When C1 K1 O5 Pu1 in P63/mmc, no. 194 is calculated with r²SCAN, the phonon free energy at 50 K is 83 meV/atom, the phonon free energy at 100 K is 81 meV/atom, the phonon free energy at 200 K is 68 meV/atom, the phonon free energy at 298 K is 48 meV/atom, the phonon free energy at 600 K is -46 meV/atom and the phonon free energy at 1000 K is -223 meV/atom.

When BaPr2CoS5 in I4/mcm is calculated with r²SCAN, the phonon free energy at 50 K is 31 meV/atom, the phonon free energy at 100 K is 27 meV/atom, the phonon free energy at 200 K is 7 meV/atom, the phonon free energy at 298 K is -24 meV/atom, the phonon free energy at 600 K is -160 meV/atom and the phonon free energy at 1000 K is -401 meV/atom.

We ran r²SCAN+rVV10 on As2 In2 Sr1 in P63/mmc, no. 194 and found that its phonon free energy at 50 K is 23 meV/atom, its phonon free energy at 100 K is 18 meV/atom, its phonon free energy at 200 K is -7 meV/atom, its phonon free energy at 298 K is -43 meV/atom, its phonon free energy at 600 K is -197 meV/atom and its phonon free energy at 1000 K is -461 meV/atom.

We ran r²SCAN on B1 Ba3 O12 P3 in Ibca, no. 73 and found that its phonon free energy at 50 K is 89 meV/atom, its phonon free energy at 100 K is 87 meV/atom, its phonon free energy at 200 K is 76 meV/atom, its phonon free energy at 298 K is 59 meV/atom, its phonon free energy at 600 K is -26 meV/atom and its phonon free energy at 1000 K is -189 meV/atom.